With PET-OMAD-S (machine-learned potential), we obtain for tetragonal AuGe4Ni4PdRh2 (I4mm, #107) (ε_biax = +1.6% in the (001) plane, all other strains zero) a lowest optical phonon at the zone centre (negative if imaginary) of 61.95 cm⁻¹.
Calculations on niobium replacing titanium (Nb_Ti) in triclinic Cs3LiO16Ti7 (P1, #1) (1a (0.28, 0.4, 0.37)) with r²SCAN with HSE06 band edges yield an emission width at 300 K (hole capture at charge 0) of 0.66 eV.
With DFT (LDA), we obtain for the (110) surface of Cu7Zn9 (Pm-3m) a surface energy of 1.45 J/m².
Calculations on α-FeO4S with a search for hops corrected in HSE06 (with a learned potential, which alone relaxed some or all structures) yield a migration barrier for interstitial H in all three directions, by HSE06 of 0.879 eV.
Calculations on chlorine replacing sulfur (Cl_S) in orthorhombic CuKS (Pnma, #62) with DD-RSH-CAM yield a transition level above valence band (+1/-1) of 3.25 eV and a transition level below conduction band (+1/-1) of 1.41 eV.
Calculations on GeTe2 (P-3m1) with vdW-DF3-opt2 yield a barrier to sliding of 9.92 meV/Å² and a barrier to sliding, at the harder gap if there are two of 9.92 meV/Å².
With PBEsol+U, we obtain for monoclinic FeO (C2/m, #12) a highest polar longitudinal frequency of 621 cm-1. As measured, FeO (rocksalt, Fm-3m) has a zone-centre LO phonon of 16 THz (nonstoichiometric Fe1-xO, infrared).
With r²SCAN shifted to the HSE06 gap, we obtain for triclinic Ca5FO12V3 (P-1, #2) a refractive index at long wavelengths of 1.90, an electronic permittivity of 3.61, a refractive index at 589 nm of 1.94, a birefringence at long wavelengths of 0.024, a birefringence at 589 nm of 0.026 and a Abbe number of 32.
Calculations on orthorhombic DyGe2Rh (Immm, #71) with DFT-r2SCAN yield an elastic constant (C44) of 60.2 GPa, an elastic constant (C55) of 35.6 GPa and an elastic constant (C66) of 56.8 GPa.
With rev-vdW-DF2, we obtain for orthorhombic MnPt5 (Cmmm, #65) a net magnetic moment of 0.77 μB per atom.
With DFT-r2SCAN, we obtain for rhombohedral PdRh (R-3m, #166) an absorption of a small sphere in water (400 to 700 nm) of 8.3 μm²/μm³ and an absorption of a small sphere in water (700 to 1350 nm) of 1.7 μm²/μm³.
With DFT-r2SCAN, we obtain for hexagonal AuGa3Nb2 (P6_3/mmc, #194) an electrons per atom (filled shells, Ga 4p) of 2.3 and a band centre from the Fermi level (filled shells, Ga 4p) of -4.54 eV.
With DFT-r2SCAN, we obtain for cubic GaGd3O (Pm-3m, #221) a largest atomic moment of 7.01 μB, a magnetisation of 0.00 T, a size of the spin polarisation at Fermi level of 0.00 % and a lead of parallel spins over the best other order of -24 meV per magnetic atom.
Calculations on C11H16ClN5O2 (Cc) with r²SCAN+rVV10 yield a bulk modulus of 14 GPa.
With HSE06 + spin-orbit coupling, we obtain for conduction electrons in monoclinic Se2SnSr (Cm, #8) a Seebeck coefficient at 600 K (doping 1e+18 per cm³) of -453 μV/K, a Seebeck coefficient at 600 K (doping 1e+19 per cm³) of -262 μV/K and a Seebeck coefficient at 600 K (doping 1e+20 per cm³) of -108 μV/K.
With r²SCAN with HSE06's shift, we obtain for amorphous Zr56Hf44 oxide (remark: a learned potential made the glass) a calculated Tauc gap of 5.103 eV and a refractive index at 633 nm of 2.161.